Computed values

1. Fe35Ga2Al7Si26 (R-3): r2SCAN meta-GGA bulk elastic modulus 259 GPa
2. Rb2AsF5 (I4mm): DFT-LDA bulk elastic modulus 25 GPa
3. Cs5AuO2Se (P4/mmm): DFT (PBEsol) bulk elastic modulus 22 GPa
4. CaNiPd2 (P4/mmm): DFT (PBEsol) bulk elastic modulus 115 GPa
5. Ti2Rh4NiPd (Cmmm): PET-OMat-S (machine-learned potential) bulk elastic modulus 210 GPa
6. MgBe3Se3Te (Pmm2): DFT (PBEsol) bulk elastic modulus 65 GPa
7. Mg2Pt3O8 (R-3m): r2SCAN meta-GGA bulk elastic modulus 133 GPa
8. CaCo4B4 (P42/n): r2SCAN meta-GGA bulk elastic modulus 207 GPa
9. Co2Ti3Sb(PO4)6 (P1): r2SCAN+U bulk elastic modulus 111 GPa
10. H10B2N2 (Pc): r2SCAN+rVV10 bulk elastic modulus 18 GPa
11. CaSr2As2 (P-3m1): PET-MAD-S 1.6 (machine-learned potential) bulk elastic modulus 36 GPa
12. HfTaC (Pnma): r2SCAN meta-GGA bulk elastic modulus 213 GPa
13. Ti8Ge2Sb (C2/m): r2SCAN meta-GGA bulk elastic modulus 121 GPa
14. Ca2CN2BrI (Cm): DFT (PBEsol) bulk elastic modulus 22 GPa
15. Y3Pt2Si2 (Cmcm): r2SCAN meta-GGA bulk elastic modulus 116 GPa
16. Ca2MnHfO6 (P21/c): r2SCAN+U bulk elastic modulus 184 GPa
17. LaRhIrP2 (P4/nmm): r2SCAN meta-GGA bulk elastic modulus 174 GPa
18. Zr4MoN5 (R-3m): MACE-MPA-0 (machine-learned potential) bulk elastic modulus 238 GPa
19. C5H16Cl2O9P2Zn (P-1): r2SCAN+rVV10 bulk elastic modulus 16 GPa
20. SrCa2Au3 (P4/mmm): DFT (PBEsol) bulk elastic modulus 54 GPa
21. Zr6Cr (R-3): PET-OMat-S (machine-learned potential) bulk elastic modulus 85 GPa
22. Sr7Bi3O2 (I4/mmm): r2SCAN meta-GGA bulk elastic modulus 36 GPa
23. MnBr4 (C2/c): r2SCAN+U+rVV10 bulk elastic modulus 17 GPa
24. WSnF5 (C2/c): DFT-LDA bulk elastic modulus 48 GPa
25. Sc2V2O7 (C2/m): r2SCAN+U bulk elastic modulus 152 GPa
26. Ga4GeSb2Te (I-42m): r2SCAN+rVV10 bulk elastic modulus 55 GPa
27. CsCl-type TiFe: revTPSS bulk elastic modulus 213 GPa
28. Ba2Sr13 (P-1): r2SCAN meta-GGA bulk elastic modulus 11 GPa
29. Zr2PtSi2 (P4/mbm): DFT (PBEsol) bulk elastic modulus 178 GPa
30. Ti2PdPtAl2 (P-6m2): r2SCAN meta-GGA bulk elastic modulus 158 GPa
31. Zr2GaAl3 (R-3m): r2SCAN meta-GGA bulk elastic modulus 122 GPa
32. La2ScCrS6 (P2_1/c): r2SCAN meta-GGA bulk elastic modulus 83 GPa